Cr2O5 [#59]; a learned potential, quasi-harmonic to first order, at constant pressure, on a structure that the potential relaxed and DFT didn't; Cp at 300 K (MLIP) 123.2 J/(mol K)
CaAl2Si2 [#164]; PBEsol with the coupling to phonons; electronic heat capacity coefficient γel 2.16 mJ/(mol K²); vs expt.: Sommerfeld coefficient 0.52 mJ/(mol K²) (CaAl2Si2 type, relaxation calorimetry)
rock salt YS [#225]; DFT-PBE; coefficient of linear expansion at 300 K averaged over the three principal axes 12.17 10⁻⁶/K; overall Grueneisen parameter (T = 300 K) 1.887; Cp (300 K) 47.60 J/(mol K); entropy at 298.15 K 62.54 J/(mol K)
Sc2NbSn2B4 [#187]; a learned potential, quasi-harmonic to first order, at constant pressure, on a structure that the potential relaxed and DFT didn't; Cp at 300 K (MLIP) 170.1 J/(mol K)